First-principles data

compound	symmetry	method	unit cell volume (Z = 2) [Å³]
Co2FeNi2	C2/m, monoclinic	DFT (PBEsol)	105.6